Calculated properties

r2SCAN gives tetragonal AuBaSi₃ (I4mm) a conventional cell volume (Z = 2) of 206.2 Å³.
r2SCAN predicts that AsTaO4 (Cmmm) has a cell volume V (12 atoms) of 145.0 Å³.
r2SCAN predicts that hexagonal ZnCo₃GdB (P6/mmm) has a cell volume of 154.2 Å³ and a number of formula units Z of 2.
PET-MAD-S 1.6 (machine-learned potential) predicts that In3AsSb2 (Imm2) has a cell volume V of 391.6 Å³ and a number of atoms in the cell of 12.
PBEsol predicts that PtRu (R-3m) has a volume of the conventional unit cell (hexagonal axes, Z = 3) of 84.98 Å³ and a volume per atom of 14.16 Å³.
r2SCAN predicts that rhombohedral Sn₂NaP₂ (R3̄m) has a unit cell volume (hexagonal axes, 15 atoms) of 361.9 Å³ and a volume per atom of 24.13 Å³.
r2SCAN gives orthorhombic PdNi₂Y₆ (Immm) a cell volume (36 atoms) of 872.3 Å³.
r2SCAN gives NaTaSe2 (P63/mmc) a conventional cell volume (Z = 2) of 161.4 Å³.
r2SCAN predicts that orthorhombic SnZrMg (Pnma) has a unit cell volume of 264.5 Å³, a number of atoms in the cell of 12 and a volume per atom of 22.04 Å³.
SevenNet-l3i5 (machine-learned potential) gives B2 zirconium cobalt (remark: not the ground state) a unit cell volume (2 atoms) of 32.58 Å³.
rSCAN gives trigonal BAlAsSb (P3m1) a conventional cell volume (Z = 1) of 84.10 Å³ and a volume per atom of 21.03 Å³.
MACE-MPA-0 (machine-learned potential) predicts that rhombohedral TiSrH₄ (R3̄m) has a unit-cell volume (hexagonal axes) of 192.2 Å³ and a number of formula units Z of 3.